First-principles data

[DFT (PBEsol)] InAl3P2As2 [R3m]: cell volume (hexagonal axes) = 547.8 Å³, number of formula units Z = 3
[r2SCAN+D3(BJ)-ATM] RbPO3 [P21/c]: unit cell volume = 325.6 Å³, number of formula units Z = 4
[DFT (LDA)] Mg8SiGe3 [Pm-3m, #221]: unit cell volume = 252.4 Å³, number of formula units Z = 1
[r2SCAN0] SrGeSSe [P4/mmm]: cell volume V = 101.9 Å³, number of formula units Z = 1
[SevenNet-l3i5 (machine-learned potential)] ZnTe [P63/mmc, #194]: volume of the conventional unit cell (4 atoms) = 96.98 Å³
[r2SCAN+D3(BJ)] cubic GaN: cell volume (8 atoms) = 92.82 Å³, volume per atom = 11.60 Å³
[DFT (PBEsol)] MgCrGaO4 [Imma] (remark: not the ground state): volume of the conventional unit cell (28 atoms) = 282.4 Å³, volume per atom = 10.09 Å³
[PET-MAD-S 1.6 (machine-learned potential)] KLiZnS2 [I-4m2, #119]: unit cell volume = 205.5 Å³, number of formula units Z = 2, volume per atom = 20.55 Å³
[DFT (r2SCAN)] FrY(BH4)4 [I41/a]: unit cell volume = 1097 Å³, number of formula units Z = 4, volume per atom = 12.47 Å³
[SevenNet-l3i5 (machine-learned potential)] Fe2CoNiGe8 [Immm]: unit cell volume (24 atoms) = 408.7 Å³
[DFT (r2SCAN)] MoRe3 [P63/mmc, #194]: volume of the unit cell = 119.7 Å³, number of atoms in the cell = 8
[DFT (PBEsol)] Mg2PtAg [P4/mmm, #123]: volume of the unit cell (4 atoms) = 65.40 Å³
[PBE+U] ilmenite-type CoTiO3: unit cell volume (hexagonal axes, Z = 6) = 316.5 Å³
[DFT (r2SCAN)] Ta2Se3 [P21/m, #11]: cell volume = 203.4 Å³, number of atoms in the cell = 10, volume per atom = 20.34 Å³
[GFN1-xTB (tight binding)] Pb3CdTe4 [I4/mmm, #139]: unit cell volume (32 atoms) = 955.8 Å³, volume per atom = 29.87 Å³
[EAM (force field)] Co2PtNi3 [R-3m, #166]: cell volume (hexagonal axes, 36 atoms) = 407.6 Å³
[r2SCAN+D3(BJ)] CuAgIrBr6 [R3]: unit cell volume (hexagonal axes) = 677.5 Å³, number of atoms in the cell = 27
[PET-OMat-S (machine-learned potential)] PbS2 [Pa-3]: unit cell volume = 339.7 Å³, number of formula units Z = 4, volume per atom = 28.31 Å³
[DFT (r2SCAN)] MgPt [P213, #198]: volume of the conventional unit cell (8 atoms) = 128.0 Å³
[DFT (r2SCAN)] ZnCo2O4 [P4122]: conventional cell volume (28 atoms) = 273.3 Å³, volume per atom = 9.760 Å³
[PET-OMat-S (machine-learned potential)] LaTi2B2 [I4/mmm, #139]: cell volume = 170.6 Å³, number of formula units Z = 2, volume per atom = 17.06 Å³
[DFT (r2SCAN)] HgZn4S2Se3 [Cm]: volume of the unit cell = 454.0 Å³, number of formula units Z = 2
[DFT (PBE)] Cu2Co3Ni3 [R-3m, #166]: cell volume (hexagonal axes) = 269.9 Å³, number of atoms in the cell = 24
[rev-vdW-DF2] MnPtSeS3 [Cm, #8]: unit-cell volume (Z = 2) = 221.2 Å³
[DFT (PBEsol)] ZrRuCoGa [P-42m, #111]: cell volume V (16 atoms) = 228.0 Å³, volume per atom = 14.25 Å³
[r2SCAN+U] MnSO4 [Pmn21]: volume of the conventional unit cell (12 atoms) = 138.8 Å³
[DFT (r2SCAN)] Cs2CoMnS4 [C2/c, #15]: unit-cell volume = 931.8 Å³, number of atoms in the cell = 32
[DFT (PBEsol)] Al2CS [P3m1, #156]: unit cell volume (4 atoms) = 61.58 Å³, volume per atom = 15.39 Å³
[GAM] Mg4Se3S [P-43m, #215]: unit-cell volume (8 atoms) = 210.2 Å³
[DFT (r2SCAN)] Ta2CrMn2Co [C2/m, #12] (remark: doubtful: the cells may be in different spin or electronic states, so their differences needn't come from the stated change): cell volume (Z = 2) = 154.8 Å³
[hybrid DFT (HSE06)] Ti6Ga2O [Fm-3m, #225]: unit cell volume = 526.3 Å³, number of atoms in the cell = 36
[DFT (LDA)] Ba2TiGeO6 [Fm-3m]: conventional cell volume (40 atoms) = 478.2 Å³